Simulation summary

HgSnSe (space group Cmme, #67), ε_biax = +1% in the (001) plane by r2SCAN+rVV10 => distance from Hg to its farthest first-shell neighbor 3.508 Å, ε_zz (z normal to the (001) plane) -0.248 %